Simulation summary

Calculations on WS2 [P63/mmc] with vdW-DF-cx yield a unit-cell volume (6 atoms) of 106.0 Å³. With DFT-PBEsol, we obtain for AuCoIn3 [P3m1] a volume of the conventional unit cell of 96.05 Å³ and a number of formula units Z of 1.